Simulation summary

Q: What does r²SCAN+U+rVV10 give for Mn5O9F [P1, no. 1] (absolute temperature 300 K)?
A: The 50% quantile of the κ_L-weighted phonon frequency distribution for a 100 nm grain size is 133 cm-1 and the 90% quantile of the κ_L-weighted phonon frequency distribution for a 100 nm grain size is 266 cm-1.

Task: estimate the r²SCAN+rVV10 result for cesium gadolinium mercury selenide (CsGdHgSe3) [Cmcm, no. 63] (absolute temperature 300 K).
Answer: median speed of heat-carrying phonons along the lowest-κ direction 0.93 km/s and median phonon scattering time for heat-carrying modes in the direction of poorest heat conduction 18 ps

Q: What does r²SCAN give for Ba3Ir on amorphous HfO2 (remark: a learned potential made the glass)?
A: The work function Φ of the detached electrode is 2.31 eV.

Q: What does r²SCAN+rVV10 give for Cs2NaAcCl6 [P21/c]?
A: The mean net atomic charge of Cs from Bader analysis is 0.88 e, the mean net atomic charge of Na from Bader analysis is 0.88 e, the mean net atomic charge of Ac from Bader analysis is 2.24 e and the mean net atomic charge of Cl from Bader analysis is -0.81 e.

Q: What does r²SCAN+rVV10 give for RbAs4O6I [P6/mmm, no. 191]?
A: The calculated band gap is 3.00 eV.

Task: estimate the r²SCAN result for LaSeS [P4/nmm].
Answer: lightness in the CIE L*a*b* color space 62, CIE a* 28, yellowness (b*) 26 and C* 38

Q: What does r²SCAN give for Zr2Cu2Sn intermetallic [Cmmm, no. 65]?
A: The 11 component of the elastic stiffness tensor in Voigt notation is 205 GPa, the 12 component of the elastic stiffness tensor in Voigt notation is 79.8 GPa, the 13 component of the elastic stiffness tensor in Voigt notation is 104 GPa, the 22 component of the elastic stiffness tensor in Voigt notation is 223 GPa, the 23 component of the elastic stiffness tensor in Voigt notation is 95.1 GPa and the 33 component of the elastic stiffness tensor in Voigt notation is 136 GPa.

Task: estimate the r²SCAN result for a complex of substitutional Y on the Hf site and substitutional Lu on the Hf site in monoclinic HfO2.
Answer: trap level E_t − E_v (2-/0) 0.28 eV

Q: What does r²SCAN give for Ta8Ir intermetallic [I4/mmm, no. 139]?
A: The intensity reflection coefficient at 450 nm is 53 %, the intensity reflection coefficient at 550 nm is 58 %, the intensity reflection coefficient at 633 nm is 62 % and the intensity reflection coefficient at 650 nm is 62 %.

Task: estimate the G₀W₀@r²SCAN (with r²SCAN's spin-orbit coupling added) result for Y3ZnPO3F2 [R-3m, no. 166].
Answer: lowest direct bandgap relative to the fundamental bandgap (one-shot GW with spin-orbit interaction) 0.00 eV

Q: What does HSE06 give for Rb2SrSnTe4 [I-42m] (remark: without LO-TO splitting)?
A: The highest-frequency Γ mode without LO–TO splitting is 184 cm-1.

Q: What does Boltzmann equation in the hybrid HSE06 give for thallium titanium oxide (Tl2TiO3) [Pnma, no. 62]?
A: The relative coherence contribution to the lattice thermal conductivity at 300 K (HSE06) is 28.33 %, the max/min LTC anisotropy at 300 K (DFT-HSE06 + BTE) is 2.03, the lowest directional lattice thermal conductivity at 300 K from the Boltzmann transport equation with HSE06 is 0.73 W/m-K, the mean relative phonon linewidth at 300 K (HSE06) is 7.6 % and the mean phonon thermal conductivity at 300 K from Boltzmann transport with the HSE06 hybrid functional is 0.99 W/m-K.

Task: estimate the r²SCAN+rVV10 result for AlB2-type NbB2 [P6/mmm].
Answer: density ρ 6.89 g/cm3, signed distance to the hull of all other phases (positive above) -3 meV per atom, cohesive energy 7.23 eV atom⁻¹ and N(E_F) 0.33 per eV per atom
In the lab, NbB2 (P6/mmm) shows a density of 6.97 g/cm³ (hexagonal) and a cohesive energy of 7.05 eV per atom (hexagonal, atomization energy from thermochemical data at 298 K).

Task: estimate the r²SCAN+rVV10 result for barium hafnium bromide (BaHfBr6) [C2/m, no. 12].
Answer: hole DOS effective mass 3.8 m_0, N_V (300 K) 1.9e+20 per cm³ and ΔE(VB1–VB2) 0.02 eV

Task: estimate the r²SCAN result for BaNiCuGa intermetallic [R3m, no. 160].
Answer: unsigned quadrupole coupling constant (QCC) of Ni 19.3 MHz, highest-frequency Ni NQR line 9.64 MHz, electric field gradient V_zz at Cu 7.21 ×10²¹ V/m², Cu-site field-gradient asymmetry parameter 0.00, unsigned quadrupole coupling constant (QCC) of Cu 38.3 MHz and highest-frequency Cu NQR line 19.2 MHz

Q: What does HSE06 give for thorium phosphide (Th3P4) [I-43d, no. 220]?
A: The electronic dielectric constant is 17.6, the real part of the refractive index is 4.20, the birefringence Δn is 0.000, the reflectivity below the band gap is 0.378 and the electronic contribution to the polarizability is 33.0 Å³ per formula unit.

Task: estimate the r²SCAN result for a neutral Cl vacancy (site 3 of 3) in potassium manganese chloride (KMnCl3) [P-1, no. 2] (pure-element reservoirs, 30-atom supercell) (remark: doubtful: the run may have ended in a false, metastable or unconverged electronic or spin state).
Answer: formation energy E_f 4.33 eV

Task: estimate the r²SCAN+D3(BJ)-ATM result for KLiTl2O2 [Cm].
Answer: lowest optical-branch frequency at the BZ center (negative for an imaginary mode) 53.41 cm-1, average electronic part of the relative permittivity 4.643 and n_avg (long-wavelength limit, mean over directions) 2.155

Q: What does r²SCAN+rVV10 give for indium fluoride (InF) [P63/m, no. 176]?
A: The electron DOS effective mass is 1.9 m_0, the effective density of states at the conduction band edge at 300 K is 6.8e+19 per cm³, the spacing of the two lowest CBs is 0.00 eV, the hole effective mass m_p* is 0.46 m_0, the hole DOS effective mass is 0.90 m_0 and the N_V (300 K) is 2.2e+19 per cm³.

Q: What does r²SCAN give for VCoNi2 intermetallic [Amm2, no. 38]?
A: The 11 component of the elastic stiffness tensor in Voigt notation is 401 GPa, the 12 component of the elastic stiffness tensor in Voigt notation is 145 GPa, the 13 component of the elastic stiffness tensor in Voigt notation is 98.7 GPa, the 22 component of the elastic stiffness tensor in Voigt notation is 374 GPa, the 23 component of the elastic stiffness tensor in Voigt notation is 174 GPa and the 33 component of the elastic stiffness tensor in Voigt notation is 373 GPa.

Q: What does PBEsol give for Hg4SSeTe2 [R-3m, no. 166] (1.5 GPa)?
A: The lowest optical-branch frequency at the BZ center (negative for an imaginary mode) is -38.08 cm-1.

Q: What does r²SCAN give for nickel boride (Ni3B) [Pnma, no. 62]?
A: The mean on-site interatomic force constant (IFC) for Ni is 184 N/m and the mean on-site interatomic force constant (IFC) for B is 173 N/m.

Task: estimate the MACE-MPA-0 (machine-learned potential) result for cadmium cobalt phosphide (CdCo2P2) [I4/mmm, no. 139] ((100) biaxial strain, ε = -0.75%).
Answer: lowest optical-branch frequency at the BZ center (negative for an imaginary mode) 112.5 cm-1

Task: estimate the mBEEF result for substitutional Sn on the Ru site in ruthenium copper oxide (RuCuO4) [Pnc2, no. 30] (1 out of 4) (remark: doubtful: a missing or small moment may come from starting with too little spin, or none).
Answer: DOS near E_F (about ±0.4 eV) 0.559 states/eV per atom

Task: estimate the MACE-MPA-0+D3(BJ) (machine-learned potential) result for barium hafnium zirconium oxide (Ba2HfZrO6) [Fm-3m, no. 225] (-3% biaxial strain parallel to (001), zero out-of-plane strain).
Answer: lowest optical-branch frequency at the BZ center (negative for an imaginary mode) -108.9 cm-1

Q: What does r²SCAN give for CrRh3 intermetallic [Pm-3m, no. 221]?
A: The electric field gradient V_zz at Cr is 0.00 ×10²¹ V/m², the electric field gradient V_zz at Rh is -1.77 ×10²¹ V/m² and the Rh-site field-gradient asymmetry parameter is 0.00.

Task: estimate the r²SCAN result for B2 YbZn.
Answer: ħω_ph at 50% of cumulative ρ(77 K) 11 meV

Q: What does r²SCAN+rVV10 with HSE06 band edges give for the calcium orthostannate (010)/zinc orthostannate (001) [spinel (100)] heterointerface?
A: The valence band lineup (Ca2SnO4 measured from Zn2SnO4) is -1.26 eV and the conduction band lineup (Ca2SnO4 measured from Zn2SnO4) is 0.40 eV.

Task: estimate the r²SCAN+rVV10 result for Sr2GeI2 [P21/m, no. 11] (temperature: 300).
Answer: lattice thermal conductivity along the most conductive direction at 300 K (BTE, r2SCAN) 1.52 W/m-K, average lattice thermal conductivity κ_L at 300 K without isotope scattering (Boltzmann transport equation, r2SCAN) 0.99 W/m-K, Γ_4ph/Γ_total of heat-carrying phonons at 300 K (r2SCAN, BTE) 8.9 %, phonon mean free path at 50% cumulative lattice thermal conductivity at 300 K (BTE, r2SCAN) 12.6 nm, lattice thermal conductivity along the a axis at 300 K from the Boltzmann transport equation with r2SCAN 0.83 W/m-K and lattice thermal conductivity along the b axis at 300 K (BTE, r2SCAN) 1.52 W/m-K

Task: estimate the r²SCAN+rVV10 result for La4Bi2PSe [P2/m, no. 10].
Answer: ε′(633 nm) 8.5 and imaginary permittivity ε″ at 633 nm 7.1

Task: estimate the r²SCAN result for Na2CdSn intermetallic [P63/mmc, no. 194].
Answer: intraband plasma frequency 0.86 eV, Fermi-surface rms average of v_F 3.41 ×10⁵ m/s, λ × ρ_0 258 ×10⁻¹⁶ Ω m², smallest intraband plasma frequency 0.52 eV, maximum plasma energy ħω_p 0.98 eV and resistivity scaling figure of merit ρλ for the best axis 193 ×10⁻¹⁶ Ω m²

Q: What does r²SCAN+SOC give for electrons as charge carriers in platinum tin telluride (PtSnTe) [Pca21, no. 29] (remark: The undoped crystal's own electrons and holes change the coefficient by 10 μV/K or more up to 10¹⁹ per cm³ at 300 K, up to 10²⁰ at 600 K and up to 10²⁰ at 900 K, and the second set's often at heavier doping and lower temperature too. Those values, of which some even have their sign reversed, hang on the gap, and on giving electrons and holes the same relaxation time. r2SCAN usually makes a gap too narrow. HSE06 gives these bands a gap of 0.17 eV)?
A: The Seebeck coefficient S at T = 900 K and doping concentration 1e+18 cm⁻³ is 45 uV/K, the Seebeck coefficient S at T = 900 K and doping concentration 1e+19 cm⁻³ is 32 uV/K, the Seebeck coefficient S at T = 900 K and doping concentration 1e+20 cm⁻³ is -84 uV/K and the Seebeck coefficient S at T = 900 K and doping concentration 1e+21 cm⁻³ is -98 uV/K.